compound  symmetry  functional  remark  result
ScMgTiB6  P6/mmm  DFT (r2SCAN)  -  unit cell volume (Z = 2) 168.3 Å³
antifluorite dimagnesium carbide  -  DFT-PBEsol  -  unit cell volume 159.3 Å³; number of atoms in the cell 12
L12 Ni$_3$Ge  Pm-3m, no. 221  DFT (LDA)  -  volume of the unit cell (4 atoms) 42.36 Å³
Bi$_4$SnCa$_2$  I4/mmm, no. 139  r2SCAN+rVV10  -  volume of the unit cell (Z = 2) 443.2 Å³
Au$_3$AgSb  C2/c, no. 15  hybrid DFT (HSE06)  -  volume of the conventional unit cell 380.4 Å³; number of atoms in the cell 20; volume per atom 19.02 Å³
nickel digermanide  C2/m, no. 12  DFT (r2SCAN)  -  unit cell volume 179.9 Å³; number of formula units Z 4
SnSiO3  P2/c  DFT (r2SCAN)  -  cell volume 133.3 Å³; number of formula units Z 2
GaInS$_3$  R3c, no. 161  DFT-PBEsol  -  conventional cell volume (hexagonal axes) 595.6 Å³; number of atoms in the cell 30
VAu$_3$Te$_4$  P-43m, no. 215  DFT (r2SCAN)  -  volume of the unit cell 244.4 Å³; number of atoms in the cell 8
Al$_3$Ca$_2$O$_6$F  P-1, no. 2  r2SCAN+rVV10  -  conventional cell volume (Z = 4) 593.3 Å³; volume per atom 12.36 Å³
Ni$_9$PtCo$_2$  P4/mmm, no. 123  MACE-MPA-0 (machine-learned potential)  -  unit cell volume (Z = 1) 136.8 Å³
BeCd4Te5  Imm2  DFT-PBEsol  -  volume of the unit cell (Z = 2) 627.3 Å³
Li$_3$PtNb$_2$  Pmm2, no. 25  DFT-PBEsol  -  cell volume V (Z = 1) 93.88 Å³
Zn$_2$NaF$_6$  P-31m, no. 162  DFT (r2SCAN)  -  cell volume 113.9 Å³; number of formula units Z 1
InGa3C3  P-6m2  DFT-PBEsol  doubtful  unit cell volume 97.48 Å³; number of atoms in the cell 7
RaCN$_2$  R-3m, no. 166  r2SCAN+rVV10  -  unit cell volume (hexagonal axes, Z = 3) 261.6 Å³
Mg$_2$Eu$_2$Sr$_3$BaSi$_4$O$_{16}$  P2/c, no. 13  DFT (r2SCAN)  -  conventional cell volume 723.0 Å³; number of formula units Z 2; volume per atom 12.91 Å³
Ti$_4$ZrN$_6$  C2/m, no. 12  DFT-PBEsol  -  unit-cell volume (22 atoms) 229.0 Å³
InPd$_3$Ca$_2$  R-3m, no. 166  DFT (r2SCAN)  -  volume of the unit cell (hexagonal axes) 364.7 Å³; number of formula units Z 3
BiLi$_2$PO$_6$  R3, no. 146  DFT-PBEsol  -  unit cell volume (hexagonal axes, 30 atoms) 307.4 Å³; volume per atom 10.25 Å³
Pt$_3$ReO$_6$  Cmmm, no. 65  SOGGA  -  unit-cell volume 223.7 Å³; number of atoms in the cell 20
GaCsS$_2$-mC16  -  DFT (r2SCAN)  -  unit cell volume 505.2 Å³; number of atoms in the cell 16
W4Se7Te  P3m1  GFN1-xTB (tight binding)  -  unit-cell volume 226.3 Å³; number of formula units Z 1
CaLaMg4As4  C2/m  PET-MAD-S 1.6 (machine-learned potential)  -  cell volume V (20 atoms) 477.6 Å³
CdHgMg$_2$Se$_4$  I-42m, no. 121  r2SCAN+rVV10  -  conventional cell volume 437.0 Å³; number of formula units Z 2
Ag$_5$Ba$_3$  Cmcm, no. 63  DFT-PBEsol  -  cell volume V (Z = 4) 918.4 Å³; volume per atom 28.70 Å³
In$_3$Ir$_2$Y$_3$  P-62m, no. 189  DFT (r2SCAN)  -  conventional cell volume (Z = 1) 183.0 Å³; volume per atom 22.88 Å³
AuFe$_8$  C2/m, no. 12  MACE-MPA-0 (machine-learned potential)  -  cell volume V (Z = 2) 228.5 Å³
Ag$_7$Pd$_2$  P-31m, no. 162  r2SCAN+rVV10  -  conventional cell volume (9 atoms) 147.1 Å³
Sr$_6$Si$_2$C  I4/m, no. 87  DFT (r2SCAN)  -  cell volume V (Z = 2) 577.1 Å³
Ta6TiRu  I4/mmm  DFT-PBEsol  -  unit cell volume (16 atoms) 267.9 Å³
C$_{10}$H$_8$Cl$_3$N$_3$OS  P-1, no. 2  r2SCAN+rVV10  -  unit cell volume (52 atoms) 592.8 Å³